Computed values

Calculations on Zr2Mg (C2/m, No. 12) with r²SCAN yield a unit cell volume of 141.2 Å³, a number of formula units Z of 2 and a volume per atom of 23.53 Å³.
With PET-OMat-S (machine-learned potential), we obtain for NiMnCo4Fe6 (C2/m, No. 12) a unit cell volume of 273.2 Å³ and a number of formula units Z of 2.
Calculations on ZrPt6Sn (Fm-3m) with r²SCAN yield a unit cell volume (Z = 4) of 521.6 Å³ and a volume per atom of 16.30 Å³.
Calculations on Be4Ir4Os2Si5 (Fmmm, No. 69) with r²SCAN yield a unit cell volume of 717.6 Å³ and a number of formula units Z of 4.
Calculations on TiRu2Ta (P4/mmm) with r²SCAN yield a unit cell volume of 60.32 Å³ and a number of atoms in the cell of 4.
Calculations on WMgO4 (I41/amd, No. 141) with r²SCAN yield a unit cell volume of 304.3 Å³ and a number of atoms in the cell of 24.
Calculations on Ni2FeMn (Pmmm, No. 47) with GGA-PBEsol (remark: not the ground state) yield a unit cell volume (4 atoms) of 42.50 Å³.
Calculations on Ba2AsCl (P4/mmm, No. 123) with WC yield a unit cell volume of 137.6 Å³ and a number of atoms in the cell of 4.
With GGA-PBEsol, we obtain for ZrN (P63/mmc) a unit cell volume of 46.88 Å³ and a number of formula units Z of 2.
With DFT-LDA, we obtain for SnPbAs2 (P-6m2, No. 187) a unit cell volume of 115.6 Å³, a number of formula units Z of 1 and a volume per atom of 28.89 Å³.
With r²SCAN, we obtain for AlZnSbS (R3m, No. 160) a unit cell volume (hexagonal axes, 12 atoms) of 296.0 Å³.
With TM, we obtain for Ru2MoNb3 (P4/mmm, No. 123) a unit cell volume of 95.87 Å³, a number of atoms in the cell of 6 and a volume per atom of 15.98 Å³.
Calculations on SrVMnP2 (I-4m2) with r²SCAN yield a unit cell volume (10 atoms) of 192.7 Å³.
With PET-OMat-S (machine-learned potential), we obtain for NaCsCl2 (Cmcm, No. 63) a unit cell volume of 518.3 Å³ and a number of atoms in the cell of 16.
Calculations on CuSrP (P-6m2, No. 187) with DFT-LDA yield a unit cell volume of 58.35 Å³ and a number of atoms in the cell of 3.
Calculations on IrRuMnGe (F-43m, No. 216) with r²SCAN yield a unit cell volume (Z = 4) of 218.0 Å³ and a volume per atom of 13.63 Å³.
Calculations on Ni3RhLu2 (R-3m, No. 166) with PET-OMat-S (machine-learned potential) yield a unit cell volume (hexagonal axes) of 275.1 Å³ and a number of atoms in the cell of 18.
Calculations on PbRb2Te2 (Pnma, No. 62) with r2SCAN+rVV10 yield a unit cell volume of 870.6 Å³, a number of formula units Z of 4 and a volume per atom of 43.53 Å³.
Calculations on RuLiF6 (P312, No. 149) with vdW-DF-C09 yield a unit cell volume (8 atoms) of 93.70 Å³.
With PET-OMat-S (machine-learned potential), we obtain for In3Hf (Fmmm, No. 69) a unit cell volume (16 atoms) of 362.9 Å³ and a volume per atom of 22.68 Å³.
Calculations on TeMoO6 (P4/mmm, No. 123) with PET-OMat-S (machine-learned potential) yield a unit cell volume (Z = 1) of 111.0 Å³.
With GGA-PBE, we obtain for TaAgO3 (Cmcm, No. 63) a unit cell volume (Z = 4) of 355.2 Å³.
With r2SCAN+rVV10, we obtain for Cr3Se3Br2Cl (P31m) a unit cell volume (9 atoms) of 203.8 Å³.
With r²SCAN, we obtain for InNi2Dy4Ge4 (C2/m, No. 12) a unit cell volume (22 atoms) of 431.9 Å³.
Calculations on TaScGe (P4/nmm, No. 129) with r²SCAN yield a unit cell volume (Z = 2) of 113.6 Å³.
Calculations on SrBaSiO4 (P21/m, No. 11) with r²SCAN yield a unit cell volume of 222.9 Å³, a number of atoms in the cell of 14 and a volume per atom of 15.92 Å³.
Calculations on NaSbSe2 (R-3m) with PET-OMat-S (machine-learned potential) yield a unit cell volume (hexagonal axes, 12 atoms) of 317.6 Å³.
Calculations on IrRh3Co4Al8 (P4/mmm) with BEEF-vdW yield a unit cell volume of 204.1 Å³, a number of formula units Z of 1 and a volume per atom of 12.76 Å³.
With vdW-DF, we obtain for Tl3Pd2 (P-3m1, No. 164) a unit cell volume (5 atoms) of 126.3 Å³.
Calculations on GaInSc2S6 (Pm, No. 6) with HSE06+D3 yield a unit cell volume (10 atoms) of 239.5 Å³ and a volume per atom of 23.95 Å³.
With DFT-LDA, we obtain for GaCuZn2Se4 (Pmm2, No. 25) a unit cell volume (8 atoms) of 176.9 Å³.
Calculations on WMoO4 (P4/mmm, No. 123) with HISS yield a unit cell volume of 58.64 Å³ and a number of formula units Z of 1.